## W$_{3}$Al$_{2}$GeSi$_{3}$ in C2
r²SCAN results
unit cell volume (18 atoms): 254.9 Å³
volume per atom: 14.16 Å³

## B1 zinc telluride
DFT-LDA results
cell volume V: 180.2 Å³
number of atoms in the cell: 8
volume per atom: 22.52 Å³